{"compound": "ZrAs2", "space_group": "Pnnm", "system": "(101) surface", "method": "r²SCAN", "E_surf [J m⁻²]": 1.08}